DFT results

Calculations on strontium aluminum niobate (Sr2AlNbO6) [Fm-3m] (+1.5% biaxial strain in the (111) plane) with BEEF-vdW (remark: doubtful: the result may have an error that comes from the set-up or the analysis) yield a directional harmonic mean hole mass ⟨1/m_h*⟩⁻¹ of 1.291 m_e.